the spin-polarised Bethe-Salpeter equation (on G0W0's levels from HSE06) run on Ni2GeO4 in Pnma finished: lowest d-d exciton energy (BSE) = 0.75 eV